compound & symmetry & theory & result \\
\hline
EuLuAgTe$_3$ & Cmcm, no. 63 & r2SCAN+U & mean Eu spin moment together with the spin it induces in its surroundings 6.97 Bohr magnetons \\
Zr$_6$FeNi & Amm2, no. 38 & r²SCAN & mean Fe spin moment together with the spin it induces in its surroundings 1.14 Bohr magnetons \\
K$_2$Mn(PO$_4$)$_2$ & P$\bar{3}$, no. 147 & r2SCAN+U & mean Mn spin moment together with the spin it induces in its surroundings 3 Bohr magnetons \\
V$_6$NiSb & Pm$\bar{3}$, no. 200 & r²SCAN & mean V spin moment together with the spin it induces in its surroundings 0.64 Bohr magnetons \\
MgCrSiO$_5$ & C2/c, no. 15 & r2SCAN+U & mean Cr spin moment together with the spin it induces in its surroundings 2 Bohr magnetons \\
Sr2PbO4-type manganese orthogermanate & - & r²SCAN & mean Mn spin moment together with the spin it induces in its surroundings 4.92 Bohr magnetons \\
BaPr2MnS5 & I4/mcm & r²SCAN & mean Mn spin moment together with the spin it induces in its surroundings 4.96 Bohr magnetons \\
RaMn$_2$Sb$_2$ & I4/mmm, no. 139 & r²SCAN & mean Mn spin moment together with the spin it induces in its surroundings 4.61 Bohr magnetons \\
NaOsCl$_6$ & P4$_2$/m, no. 84 & r2SCAN+rVV10 & mean Os spin moment together with the spin it induces in its surroundings 3 Bohr magnetons \\
SrMgVF6 & P-31c & r2SCAN+U & mean V spin moment together with the spin it induces in its surroundings 3 Bohr magnetons \\
EuIn & P4/mmm, no. 123 & r2SCAN+U & mean Eu spin moment together with the spin it induces in its surroundings 7.21 Bohr magnetons \\
Nb$_3$Mo$_2$Fe & Cmmm, no. 65 & r²SCAN & mean Fe spin moment together with the spin it induces in its surroundings 1.36 Bohr magnetons \\
Sr$_3$Fe$_2$ScO$_9$ & P$\bar{3}$m1, no. 164 & r²SCAN & mean Fe spin moment together with the spin it induces in its surroundings 3.49 Bohr magnetons \\
Ti$_2$VO$_6$ & P4$_2$/mnm, no. 136 & r2SCAN+U & mean V spin moment together with the spin it induces in its surroundings 1 Bohr magnetons \\
quadruple perovskite Fe4Cu3TmO12 & - & r²SCAN & mean Fe spin moment together with the spin it induces in its surroundings 4.62 Bohr magnetons \\
FeZrBr$_6$ & C2/c, no. 15 & r2SCAN+U+rVV10 & mean Fe spin moment together with the spin it induces in its surroundings 4 Bohr magnetons \\
TiIn$_2$ & P4/mmm, no. 123 & r²SCAN & mean Ti spin moment together with the spin it induces in its surroundings 1.18 Bohr magnetons \\
VRuRhGe & I$\bar{4}$m2, no. 119 & r²SCAN & mean V spin moment together with the spin it induces in its surroundings 1.02 Bohr magnetons \\
β-cobalt pyroarsenate & - & r2SCAN+U & mean Co spin moment together with the spin it induces in its surroundings 3 Bohr magnetons \\
CoSn2O5 & Cmcm & r2SCAN+U & mean Co spin moment together with the spin it induces in its surroundings 3 Bohr magnetons \\
iron(II) pyrophosphate & C2/m, no. 12 & r2SCAN+U & mean Fe spin moment together with the spin it induces in its surroundings 4 Bohr magnetons \\
Na$_2$Ni$_2$RuO$_6$ & C2/m, no. 12 & r²SCAN & mean Ni spin moment together with the spin it induces in its surroundings 1.34 Bohr magnetons; mean Ru spin moment together with the spin it induces in its surroundings 2.68 Bohr magnetons \\
perovskite RbVF$_3$ & - & r2SCAN+U & mean V spin moment together with the spin it induces in its surroundings 3 Bohr magnetons \\
MnMg2SrH8 & P-3m1 & r²SCAN & mean Mn spin moment together with the spin it induces in its surroundings 1 Bohr magnetons \\
MnGa2O4 & C2/m & r²SCAN & mean Mn spin moment together with the spin it induces in its surroundings 4.97 Bohr magnetons \\
CsCuCoBr$_5$ & P$\bar{1}$, no. 2 & r2SCAN+U+rVV10 & mean Co spin moment together with the spin it induces in its surroundings 3 Bohr magnetons \\
2H-chromium diselenide & - & r²SCAN & mean Cr spin moment together with the spin it induces in its surroundings 1.65 Bohr magnetons \\
Sr2CeIrO6 & P21/c & r²SCAN & mean Ir spin moment together with the spin it induces in its surroundings 0.99 Bohr magnetons \\
ScZrTiIn & P4/nmm & r²SCAN & mean Ti spin moment together with the spin it induces in its surroundings 0.90 Bohr magnetons \\
PtCrHfO6 & P42nm & r²SCAN & mean Cr spin moment together with the spin it induces in its surroundings 2 Bohr magnetons \\
MnSc$_2$CrO$_6$ & P2$_1$/c, no. 14 & r2SCAN+U & mean Cr spin moment together with the spin it induces in its surroundings 3 Bohr magnetons; mean Mn spin moment together with the spin it induces in its surroundings 4 Bohr magnetons \\
β-Cu2P2O7 & C2/m & r2SCAN+U & mean Cu spin moment together with the spin it induces in its surroundings 1 Bohr magnetons \\